First-principles data

| Formula | Method | Remark | Valence band lineup (film measured from the substrate) [eV] | Conduction band lineup (film measured from the substrate) [eV] |
|---|---|---|---|---|
| P63mc InN(10-10) on Immm K2PtS2(011) | r2SCAN+rVV10 with HSE06 band edges | - | 0.185 | -1.54 |
| MgGeAs<sub>2</sub>(001)/MgSiAs<sub>2</sub>(001) heterointerface, lattice match 2 | r2SCAN+rVV10 | not checked against measurements | 0.17 | -0.06 |
| PdS(001)/LuN(100) heterointerface | r2SCAN+rVV10 with HSE06 band edges | - | -0.66 | -0.84 |
| InAs(110)/cubic CuI(110) heterointerface | r2SCAN+rVV10 with dielectric-dependent hybrid r2SCAN band edges | not checked against measurements | 0.44 | -2.21 |
| HgCdTe<sub>2</sub>(001) [zincblende (100)]/hexagonal BN(0001) heterointerface | r2SCAN+rVV10 with HSE06 band edges | - | 1.89 | -3.19 |
| Fm-3m PbS(100) on R-3m CuGaO2(01-12) | r2SCAN+rVV10 with HSE06 band edges | - | 0.737 | -1.26 |
| BaSe<sub>3</sub>(100)/Y<sub>3</sub>TaO<sub>7</sub>(110) heterointerface, lattice match 2 | r2SCAN+rVV10 with HSE06 band edges | - | 1.90 | -1.31 |
| Cmcm DyCl3(001) on Pnnm RuAs2(010) | r2SCAN+rVV10 with HSE06 band edges | 4f levels left out | -2.43 | 1.36 |